DFT results

tetragonal Sc₃AgIn₂ (space group P4/mmm) by DFT-r2SCAN (remark: metallic, and in good metals electrons carry most of the heat) → bulk/shear modulus ratio 2.26, longitudinal speed of sound 4.49 km/s, shear wave velocity 2.37 km/s, mean sound velocity vm 2.65 km/s, Debye temperature θD 283 K, amorphous limit of the lattice thermal conductivity 0.66 W m⁻¹ K⁻¹
tetragonal FeNi₄Pt₄ (space group I4/mmm) by DFT-r2SCAN (remark: metallic, and in good metals electrons carry most of the heat) → bulk/shear modulus ratio 2.62, longitudinal speed of sound 4.78 km/s, shear wave velocity 2.41 km/s, mean sound velocity vm 2.70 km/s, Debye temperature θD 341 K, amorphous limit of the lattice thermal conductivity 0.96 W m⁻¹ K⁻¹